compound & symmetry & theory & result & experiment \\
\hline
Li2NiO3 & #12 & PBE & theoretical density 4.07 g/cm3; energy above the convex hull of competing phases -88 meV/atom; cohesive energy per atom 4.36 eV/atom & - \\
Cs2Au3In & #51 & PBE & theoretical density 8.34 g/cm3; energy above the convex hull of competing phases -7 meV/atom; cohesive energy per atom 2.47 eV/atom; N(E_F) 0.101 per eV per atom & - \\
PaMnSi3 & #107 & r2SCAN & theoretical density 7.72 g/cm3; energy above the convex hull of competing phases 57 meV/atom; cohesive energy per atom 5.11 eV/atom; N(E_F) 0.48 per eV per atom & - \\
RbNa2Au3Sb2 & R-3m & r2SCAN & theoretical density 7.32 g/cm3; energy above the convex hull of competing phases -17 meV/atom; cohesive energy per atom 2.77 eV/atom & - \\
Sm4Mg14Ni3Cd3 & #6 & r2SCAN & theoretical density 4.53 g/cm3; energy above the convex hull of competing phases 34 meV/atom; N(E_F) 0.54 per eV per atom & - \\
U3ScSb5 & #193 & r²SCAN+rVV10 & theoretical density 9.73 g/cm3; energy above the convex hull of competing phases -33 meV/atom; cohesive energy per atom 4.79 eV/atom; N(E_F) 0.59 per eV per atom & - \\
SrGdPt2 & #59 & r2SCAN & theoretical density 10.73 g/cm3; energy above the convex hull of competing phases 10 meV/atom; cohesive energy per atom 5.38 eV/atom; N(E_F) 0.45 per eV per atom & - \\
Li3Ni3MnO8 & #12 & r²SCAN+U & theoretical density 4.67 g/cm3; energy above the convex hull of competing phases 45 meV/atom & - \\
MgGa2 & #194 & r2SCAN & theoretical density 4.94 g/cm3; energy above the convex hull of competing phases -4 meV/atom; cohesive energy per atom 2.61 eV/atom; N(E_F) 0.23 per eV per atom & - \\
EuTa2W2C5 & #166 & r2SCAN & theoretical density 13.43 g/cm3; energy above the convex hull of competing phases 175 meV/atom; cohesive energy per atom 7.42 eV/atom; N(E_F) 0.39 per eV per atom & - \\
Pb4InTe5 & #139 & r²SCAN+rVV10 & theoretical density 7.87 g/cm3; energy above the convex hull of competing phases 27 meV/atom; cohesive energy per atom 3.21 eV/atom; N(E_F) 0.13 per eV per atom & - \\
MgNpO4 & #65 & r2SCAN & theoretical density 7.29 g/cm3; energy above the convex hull of competing phases -63 meV/atom; cohesive energy per atom 5.94 eV/atom & - \\
Li5Al3Mo2O10 & #7 & r²SCAN+U & theoretical density 3.83 g/cm3; energy above the convex hull of competing phases 17 meV/atom & - \\
RbLiSe & #129 & r2SCAN & theoretical density 3.57 g/cm3; cohesive energy per atom 3.00 eV/atom & - \\
MgZn5O6 & P3m1 & r2SCAN & theoretical density 5.24 g/cm3; energy above the convex hull of competing phases 18 meV/atom; cohesive energy per atom 4.02 eV/atom & - \\
LiBa2Pt2 & #15 & r2SCAN & theoretical density 8.58 g/cm3; energy above the convex hull of competing phases 40 meV/atom; cohesive energy per atom 4.10 eV/atom; N(E_F) 0.42 per eV per atom & - \\
cubic perovskite AgNiF3 & #221 & r²SCAN+U & theoretical density 6.03 g/cm3 & - \\
K5Co2F12 & #1 & r²SCAN+U & theoretical density 3.00 g/cm3; energy above the convex hull of competing phases 31 meV/atom & - \\
NaNi2GeO6 & #1 & r²SCAN+rVV10 & theoretical density 4.46 g/cm3; energy above the convex hull of competing phases 19 meV/atom; cohesive energy per atom 4.67 eV/atom & - \\
Cs2WMn2As4 & #134 & r²SCAN+rVV10 & theoretical density 5.39 g/cm3; cohesive energy per atom 3.68 eV/atom; N(E_F) 0.095 per eV per atom & - \\
K2PdBi2 & #63 & PBE & theoretical density 5.86 g/cm3; energy above the convex hull of competing phases 83 meV/atom; cohesive energy per atom 2.41 eV/atom; N(E_F) 0.61 per eV per atom & - \\
NaNbTe2 & P63/mmc & r²SCAN+rVV10 & theoretical density 6.15 g/cm3; energy above the convex hull of competing phases -1 meV/atom; cohesive energy per atom 3.99 eV/atom & - \\
KPdH2 & Cmcm & r2SCAN & theoretical density 3.31 g/cm3; energy above the convex hull of competing phases 2 meV/atom; cohesive energy per atom 2.71 eV/atom; N(E_F) 0.14 per eV per atom & - \\
Zn3WCl12 & #162 & rev-vdW-DF2 & theoretical density 3.59 g/cm3; energy above the convex hull of competing phases 19 meV/atom & - \\
CsCrBr3 & C2/m & r²SCAN+rVV10 & theoretical density 4.52 g/cm3; energy above the convex hull of competing phases -10 meV/atom; cohesive energy per atom 3.26 eV/atom & - \\
CuScSe2 & #156 & r2SCAN & theoretical density 5.29 g/cm3; energy above the convex hull of competing phases 12 meV/atom; cohesive energy per atom 4.53 eV/atom & CuScSe2 (trigonal, P-3): density = 5.39 g/cm³ (X-ray) \\
Cs2NbVBr6 & Pmm2 & r²SCAN+U+rVV10 & theoretical density 4.77 g/cm3 & - \\
ScVWO7 & #160 & r2SCAN & theoretical density 3.14 g/cm3; energy above the convex hull of competing phases 36 meV/atom; cohesive energy per atom 6.43 eV/atom & - \\
K2HgTe2 & #72 & r²SCAN+rVV10 & theoretical density 4.72 g/cm3; cohesive energy per atom 2.40 eV/atom & - \\
Sr2Cu3Fe3O8 & #147 & r2SCAN & theoretical density 4.22 g/cm3; energy above the convex hull of competing phases 169 meV/atom; cohesive energy per atom 4.83 eV/atom & - \\
CuAl2SbTe2 & #119 & r2SCAN & theoretical density 4.87 g/cm3; energy above the convex hull of competing phases 25 meV/atom; cohesive energy per atom 3.39 eV/atom & - \\
Li3Mn4As4 & #111 & r2SCAN & theoretical density 4.23 g/cm3; cohesive energy per atom 3.24 eV/atom; N(E_F) 0.298 per eV per atom & - \\